* Ba2RuCdO6 (space group Fm-3m), on the lattice of Ba2RuZnO6: PBEsol+DMFT electronic heat capacity coefficient γ 56.45 mJ/(mol K²)
* Ta3NbCo4P4 (space group Pm): PBEsol+DMFT electronic heat capacity coefficient γ 25.32 mJ/(mol K²)
* PdPbI6 (space group R-3m, rhombohedral), +1.5% (0001) biaxial strain: PBEsol+DMFT electronic heat capacity coefficient γ 6.112 mJ/(mol K²)
* NiCo3 (space group Pm-3m, cubic): PBEsol+DMFT electronic heat capacity coefficient γ 80.20 mJ/(mol K²)
* LaCo2Ag (space group P4/mmm, tetragonal): PBEsol+DMFT electronic heat capacity coefficient γ 75.96 mJ/(mol K²)
* NbPt (space group Pmma, orthorhombic): PBEsol+DMFT electronic heat capacity coefficient γ 4.242 mJ/(mol K²)
* Co2PtNi2Al5 (space group P4/mmm, tetragonal), (101) face, 5.5 Å thin film: PBEsol+DMFT electronic heat capacity coefficient γ 38.58 mJ/(mol K²)
* NbW3 (space group P4/mmm, tetragonal): PBEsol+DMFT electronic heat capacity coefficient γ 3.608 mJ/(mol K²)
* VZr2CN2 (space group Imm2): PBEsol+DMFT electronic heat capacity coefficient γ 14.028 mJ/(mol K²)
* MgNi2Si2, slab model of the (100) surface, slab thickness of about 11 Å, indexed in the ordered cell, Mg atoms nearest the surface replaced with Sc: PBEsol+DMFT electronic heat capacity coefficient γ 6.985 mJ/(mol K²)
* FeCo3Pd2 (space group P2/m, monoclinic), fixed FeCo3Ni2 cell: PBEsol+DMFT electronic heat capacity coefficient γ 64.74 mJ/(mol K²)
* PtPdTe3S (space group Cm, monoclinic): PBEsol+DMFT electronic heat capacity coefficient γ 7.374 mJ/(mol K²)
* Hf2VS3Te3 (space group P3m1, trigonal): PBEsol+DMFT electronic heat capacity coefficient γ 58.887 mJ/(mol K²)
* alpha-iron disilicide (FeSi2): PBEsol+DMFT electronic heat capacity coefficient γ 2.520 mJ/(mol K²)
* YRu (space group Pm-3m, cubic), uniaxial strain ε = -2.25% along [111]: PBEsol+DMFT electronic heat capacity coefficient γ 3.392 mJ/(mol K²)
* CrSnO4 (space group I-4m2, tetragonal): PBEsol+DMFT electronic heat capacity coefficient γ 100.68 mJ/(mol K²)